Computed values

- YCoF6 (C2): r2SCAN+U shifted to the HSE06 gap n (λ = 589 nm, E at 16° to a) 1.53, refractive index at 589 nm in a direction 18° from the b axis 1.55, refractive index at 589 nm at 24° to the c axis 1.57
- La2Zr2O7 (C2/m), missing O atom, multiplicity 2, Wyckoff letter c, fractional position 0, 0, 0.5: HSE06 (+1/+2) thermodynamic transition level above the valence band edge 3.46 eV, (+1/+2) thermodynamic transition level below the conduction band edge 2.18 eV, (0/+1) thermodynamic transition level above the valence band edge 4.15 eV, (0/+1) thermodynamic transition level below the conduction band edge 1.49 eV, (-1/0) thermodynamic transition level above the valence band edge 5.28 eV, (-1/0) thermodynamic transition level below the conduction band edge 0.36 eV